DFT results

We ran r2SCAN+D3(BJ)-ATM on KCuO (Cmcm) and found that its cell volume V is 250.0 Å³ and its number of formula units Z is 4.
When Ag3AlS4 (Pmm2, orthorhombic) is calculated with PBEsol, the cell volume V (Z = 1) is 168.4 Å³ and the volume per atom is 21.05 Å³.
We ran PBEsol on Zr3CN2 (P-3m1, trigonal) and found that its cell volume V is 72.71 Å³, its number of formula units Z is 1 and its volume per atom is 12.12 Å³.
When Co4NiIr (P-6, hexagonal) is calculated with r2SCAN, the cell volume V (6 atoms) is 68.28 Å³.
When RbNaZn2Bi2 (P-3m1, trigonal) is calculated with r2SCAN, the cell volume V is 185.8 Å³, the number of formula units Z is 1 and the volume per atom is 30.96 Å³.
When Ca5V3O12(O2) (P6_3/m, hexagonal) is calculated with r2SCAN, the cell volume V (44 atoms) is 582.6 Å³.
When InSbSeTe2 (C2/m, monoclinic) is calculated with rVV10, the cell volume V is 630.3 Å³ and the number of formula units Z is 4.
We ran r2SCAN+rVV10 on NbTi2TeSe5 (Cm, monoclinic) and found that its cell volume V (Z = 2) is 425.6 Å³.
We ran PBEsol on CsCaLaBr6 (P312, trigonal) and found that its cell volume V is 382.5 Å³ and its number of formula units Z is 1.
We ran PBEsol on Ti2SiGe3 (C2221) and found that its cell volume V (24 atoms) is 361.6 Å³ and its volume per atom is 15.07 Å³.
We ran r2SCAN on MoFeP2 (P6_3/mmc, hexagonal) and found that its cell volume V is 107.3 Å³ and its number of formula units Z is 2.
We ran PET-OMat-S (machine-learned potential) on Au2MnGeS4 (I-4) and found that its cell volume V is 351.8 Å³ and its number of formula units Z is 2.
When SrAu2S2 (P-3m1, trigonal) is calculated with PBEsol, the cell volume V is 109.8 Å³, the number of atoms in the cell is 5 and the volume per atom is 21.96 Å³.
We ran r2SCAN on ZnSe (P4_2/mnm, tetragonal) and found that its cell volume V is 191.2 Å³ and its number of atoms in the cell is 8.
We ran SevenNet-0 (machine-learned potential) on Ti3PbO (Pm-3m, cubic) and found that its cell volume V (Z = 1) is 75.64 Å³.
We ran MACE-MPA-0 (machine-learned potential) on β-Pt2Si and found that its cell volume V (9 atoms) is 133.3 Å³.